Calculated properties

Calculations on LaO₄Pa (I4₁/amd) with r2SCAN yield a ρ of 8.57 g/cm^3, an E_hull (compound itself excluded from the hull) of 35 meV/atom and an energy of cohesion of 7.54 eV atom⁻¹.